Computed values

HSE06 predicts that AgGaP2Se6 (P-31c, #163) has an optical permittivity ε_opt of 7.73, an index of refraction of 2.78, a birefringence magnitude of 0.678, a reflectance in the transparent region below the gap of 0.222 and an α_e of 38.9 Å³ per formula unit. r2SCAN+rVV10 gives Y2HfS5 (Pnma, #62) a formation energy per atom of -2.21 eV/atom.